We ran PET-OMat-S (machine-learned potential) on HfZr3N4 (#65) and found that its volume of the conventional unit cell (16 atoms) is 192.3 Å³.